Formula & Symmetry & Theory & Result & experimental value \\
\hline
PaI5Br & Imm2 & r2SCAN+rVV10 & ΔE$_{hull}$ 104 meV/atom; cohesive energy (E$_{coh}$) 3.10 eV atom⁻¹; total DOS at the Fermi energy 0.11 per eV per atom; γ$_{bare}$ 1.89 mJ/(mol K²); density 4.72 g/cm^3; formation energy per atom including spin-orbit coupling -0.881 eV atom⁻¹ & - \\
monoclinic Y$_4$Bi$_2$AsSe & P2/m & r2SCAN+rVV10 & ΔE$_{hull}$ 42 meV/atom; cohesive energy (E$_{coh}$) 5.06 eV atom⁻¹; total DOS at the Fermi energy 0.26 per eV per atom; γ$_{bare}$ 4.80 mJ/(mol K²); density 7.01 g/cm^3; formation energy per atom including spin-orbit coupling -1.523 eV atom⁻¹ & - \\
orthorhombic BaBiO$_3$ (barium bismuth oxide) & Imma & r²SCAN & ΔE$_{hull}$ 13 meV/atom; cohesive energy (E$_{coh}$) 4.55 eV atom⁻¹; total DOS at the Fermi energy 0.18 per eV per atom; γ$_{bare}$ 2.05 mJ/(mol K²); density 7.90 g/cm^3; formation energy per atom including spin-orbit coupling -1.885 eV atom⁻¹ & BaBiO3 (orthorhombic): density = 7.88 g/cm³ \\
tetragonal CaScTiPt$_2$ & I$\bar{4}$m2 & r²SCAN & ΔE$_{hull}$ 57 meV/atom; cohesive energy (E$_{coh}$) 5.39 eV atom⁻¹; total DOS at the Fermi energy 0.88 per eV per atom; γ$_{bare}$ 10.35 mJ/(mol K²); density 8.19 g/cm^3; formation energy per atom including spin-orbit coupling -0.955 eV atom⁻¹ & - \\
orthorhombic Sc$_2$Pt$_3$Si$_2$ & Pbam & r²SCAN & ΔE$_{hull}$ 0.0 meV/atom; cohesive energy (E$_{coh}$) 6.19 eV atom⁻¹; total DOS at the Fermi energy 0.17 per eV per atom; γ$_{bare}$ 2.73 mJ/(mol K²); density 10.82 g/cm^3; formation energy per atom including spin-orbit coupling -1.259 eV atom⁻¹ & - \\
monoclinic PaZrBr$_5$ & P2$_1$/m & r2SCAN+rVV10 & ΔE$_{hull}$ 89 meV/atom; cohesive energy (E$_{coh}$) 4.39 eV atom⁻¹; total DOS at the Fermi energy 0.08 per eV per atom; γ$_{bare}$ 1.40 mJ/(mol K²); density 6.02 g/cm^3; formation energy per atom including spin-orbit coupling -1.486 eV atom⁻¹ & - \\
orthorhombic TaNb$_5$W$_6$ & Immm & r²SCAN & ΔE$_{hull}$ 24 meV/atom; cohesive energy (E$_{coh}$) 7.37 eV atom⁻¹; total DOS at the Fermi energy 0.63 per eV per atom; γ$_{bare}$ 17.9 mJ/(mol K²); density 14.42 g/cm^3; formation energy per atom including spin-orbit coupling -0.032 eV atom⁻¹ & - \\
trigonal Fe$_2$Ni & P$\bar{3}$m1 & r²SCAN & ΔE$_{hull}$ 81 meV/atom; cohesive energy (E$_{coh}$) 4.66 eV atom⁻¹; total DOS at the Fermi energy 0.98 per eV per atom; γ$_{bare}$ 6.93 mJ/(mol K²); density 8.23 g/cm^3 & - \\
orthorhombic Ti$_6$ZnGe$_3$ & Cmcm & r²SCAN & ΔE$_{hull}$ 82 meV/atom; cohesive energy (E$_{coh}$) 4.69 eV atom⁻¹; total DOS at the Fermi energy 0.50 per eV per atom; γ$_{bare}$ 11.9 mJ/(mol K²); density 5.88 g/cm^3 & - \\
tetragonal VPd$_6$Al & P4/mmm & r²SCAN & ΔE$_{hull}$ 2 meV/atom; cohesive energy (E$_{coh}$) 4.57 eV atom⁻¹; total DOS at the Fermi energy 0.58 per eV per atom; γ$_{bare}$ 11.04 mJ/(mol K²); density 10.26 g/cm^3 & - \\
tetragonal ZrNbPd$_{14}$ & P4/mmm & r²SCAN & ΔE$_{hull}$ 40 meV/atom; cohesive energy (E$_{coh}$) 4.71 eV atom⁻¹; total DOS at the Fermi energy 0.85 per eV per atom; γ$_{bare}$ 32.2 mJ/(mol K²); density 11.34 g/cm^3 & - \\
La3Sn5 & Cmcm & r²SCAN & ΔE$_{hull}$ 7 meV/atom; cohesive energy (E$_{coh}$) 4.31 eV atom⁻¹; total DOS at the Fermi energy 0.70 per eV per atom; γ$_{bare}$ 13.12 mJ/(mol K²); density 7.13 g/cm^3; formation energy per atom including spin-orbit coupling -0.796 eV atom⁻¹ & - \\
orthorhombic MgPd$_5$P$_2$ & Immm & r²SCAN & ΔE$_{hull}$ 89 meV/atom; cohesive energy (E$_{coh}$) 4.15 eV atom⁻¹; total DOS at the Fermi energy 0.37 per eV per atom; γ$_{bare}$ 7.04 mJ/(mol K²); density 8.14 g/cm^3 & - \\
rhombohedral AgHf$_4$N$_3$ & R$\bar{3}$m & r²SCAN & ΔE$_{hull}$ 70 meV/atom; cohesive energy (E$_{coh}$) 6.75 eV atom⁻¹; total DOS at the Fermi energy 0.21 per eV per atom; γ$_{bare}$ 4.00 mJ/(mol K²); density 12.98 g/cm^3; formation energy per atom including spin-orbit coupling -1.412 eV atom⁻¹ & - \\
orthorhombic Eu$_2$SnS$_4$ & Pbam & r²SCAN & ΔE$_{hull}$ 11 meV/atom; cohesive energy (E$_{coh}$) 4.43 eV atom⁻¹; total DOS at the Fermi energy 0.65 per eV per atom; γ$_{bare}$ 10.71 mJ/(mol K²); density 5.38 g/cm^3; formation energy per atom including spin-orbit coupling -1.652 eV atom⁻¹ & Eu2SnS4 (orthorhombic): density = 4.95 g/cm³ (calculated from X-ray cell) \\
orthorhombic SrAlBi & Pnma & r2SCAN+rVV10 & ΔE$_{hull}$ 111 meV/atom; cohesive energy (E$_{coh}$) 3.34 eV atom⁻¹; total DOS at the Fermi energy 0.16 per eV per atom; γ$_{bare}$ 1.14 mJ/(mol K²); density 5.64 g/cm^3; formation energy per atom including spin-orbit coupling -0.581 eV atom⁻¹ & - \\
orthorhombic LaSn$_2$Bi$_2$ & Cmcm & r2SCAN+rVV10 & ΔE$_{hull}$ 90 meV/atom; cohesive energy (E$_{coh}$) 3.69 eV atom⁻¹; total DOS at the Fermi energy 0.56 per eV per atom; γ$_{bare}$ 6.60 mJ/(mol K²); density 8.94 g/cm^3; formation energy per atom including spin-orbit coupling -0.448 eV atom⁻¹ & - \\
tetragonal CaInP & P4/nmm & r2SCAN+rVV10 & ΔE$_{hull}$ 46 meV/atom; cohesive energy (E$_{coh}$) 3.68 eV atom⁻¹; total DOS at the Fermi energy 0.25 per eV per atom; γ$_{bare}$ 1.74 mJ/(mol K²); density 4.05 g/cm^3 & - \\
K3NpV2S6 & C2/m & r²SCAN & ΔE$_{hull}$ 22 meV/atom; cohesive energy (E$_{coh}$) 4.39 eV atom⁻¹; total DOS at the Fermi energy 0.57 per eV per atom; γ$_{bare}$ 16.2 mJ/(mol K²); density 3.95 g/cm^3; formation energy per atom including spin-orbit coupling -1.550 eV atom⁻¹ & - \\
Sr2Al7Si & P-4m2 & r²SCAN & ΔE$_{hull}$ 58 meV/atom; cohesive energy (E$_{coh}$) 3.57 eV atom⁻¹; total DOS at the Fermi energy 0.24 per eV per atom; γ$_{bare}$ 5.6 mJ/(mol K²); density 2.96 g/cm^3 & - \\
La2Ir3AuSb4 & P-4m2 & r²SCAN & ΔE$_{hull}$ 60 meV/atom; cohesive energy (E$_{coh}$) 5.02 eV atom⁻¹; total DOS at the Fermi energy 0.42 per eV per atom; γ$_{bare}$ 9.8 mJ/(mol K²); density 11.33 g/cm^3; formation energy per atom including spin-orbit coupling -0.722 eV atom⁻¹ & - \\
orthorhombic TbCr$_6$Ge$_6$ & Amm2 & r²SCAN & ΔE$_{hull}$ 0.0 meV/atom; total DOS at the Fermi energy 0.33 per eV per atom; γ$_{bare}$ 10.0 mJ/(mol K²); density 7.30 g/cm^3; total moment (4f moments not included) 0.00 μB per formula unit & - \\
La5NiZn2 & Pbam & r²SCAN & ΔE$_{hull}$ 30 meV/atom; cohesive energy (E$_{coh}$) 3.63 eV atom⁻¹; total DOS at the Fermi energy 0.78 per eV per atom; γ$_{bare}$ 14.72 mJ/(mol K²); density 6.34 g/cm^3 & - \\
FeCo5Al4 & P4/mmm & r²SCAN & ΔE$_{hull}$ 16 meV/atom; cohesive energy (E$_{coh}$) 4.73 eV atom⁻¹; total DOS at the Fermi energy 0.22 per eV per atom; γ$_{bare}$ 5.2 mJ/(mol K²); density 6.69 g/cm^3 & - \\
Ba6Bi2PTe & P21/c & r2SCAN+rVV10 & ΔE$_{hull}$ 86 meV/atom; cohesive energy (E$_{coh}$) 3.74 eV atom⁻¹; total DOS at the Fermi energy 0.29 per eV per atom; γ$_{bare}$ 6.8 mJ/(mol K²); density 5.14 g/cm^3; formation energy per atom including spin-orbit coupling -1.279 eV atom⁻¹ & - \\
tetragonal AgAu$_2$GeTe$_4$ & I$\bar{4}$2m & r2SCAN+rVV10 & ΔE$_{hull}$ 67 meV/atom; cohesive energy (E$_{coh}$) 3.12 eV atom⁻¹; total DOS at the Fermi energy 0.50 per eV per atom; γ$_{bare}$ 9.44 mJ/(mol K²); density 7.51 g/cm^3; formation energy per atom including spin-orbit coupling -0.006 eV atom⁻¹ & - \\
orthorhombic MnCu$_{14}$Zn & Amm2 & r²SCAN & ΔE$_{hull}$ 30 meV/atom; cohesive energy (E$_{coh}$) 3.70 eV atom⁻¹; total DOS at the Fermi energy 0.32 per eV per atom; γ$_{bare}$ 12.0 mJ/(mol K²); density 8.89 g/cm^3 & - \\
Mg2Ag4Ga & P1 & r²SCAN & ΔE$_{hull}$ 45 meV/atom; cohesive energy (E$_{coh}$) 2.63 eV atom⁻¹; total DOS at the Fermi energy 0.27 per eV per atom; γ$_{bare}$ 4.41 mJ/(mol K²); density 7.34 g/cm^3 & - \\
monoclinic Sc$_6$GeC$_2$S$_3$ & C2/m & r²SCAN & ΔE$_{hull}$ 69 meV/atom; cohesive energy (E$_{coh}$) 5.83 eV atom⁻¹; total DOS at the Fermi energy 0.12 per eV per atom; γ$_{bare}$ 3.4 mJ/(mol K²); density 3.83 g/cm^3 & - \\
tetragonal SrNiS$_2$ & P4/nmm & r²SCAN & ΔE$_{hull}$ 92 meV/atom; cohesive energy (E$_{coh}$) 4.47 eV atom⁻¹; total DOS at the Fermi energy 0.10 per eV per atom; γ$_{bare}$ 0.96 mJ/(mol K²); density 4.31 g/cm^3 & - \\
tetragonal ZrIn$_2$Al & I$\bar{4}$m2 & r²SCAN & ΔE$_{hull}$ 74 meV/atom; cohesive energy (E$_{coh}$) 3.85 eV atom⁻¹; total DOS at the Fermi energy 0.33 per eV per atom; γ$_{bare}$ 3.08 mJ/(mol K²); density 6.95 g/cm^3 & - \\
orthorhombic Sc$_2$FeSi$_2$ & Immm & r²SCAN & ΔE$_{hull}$ 50 meV/atom; cohesive energy (E$_{coh}$) 5.08 eV atom⁻¹; total DOS at the Fermi energy 0.47 per eV per atom; γ$_{bare}$ 5.50 mJ/(mol K²); density 4.11 g/cm^3 & - \\